Task: estimate the r²SCAN+DMFT at 600 K with a fixed double counting, paramagnetic result for MoMn4C2 (space group C2/c, #15) (double counting: fixed, bands: r2scan, kelvin: 600).
Answer: instantaneous local moment by DMFT 2.66 μB